First-principles data

## monoclinic CeTaO4 (space group P21/c)
DFT-r2SCAN results
cell volume V: 623.0 Å³
number of atoms in the cell: 48